Crystal; Space group; System; Method; ΔE_f [eV per atom]
BiSbS3; Pnma; 2D sheet, 1 layer; PBE+D3(BJ); -0.30
K2CuVO5; P21/m; -; r2SCAN+rVV10; -1.93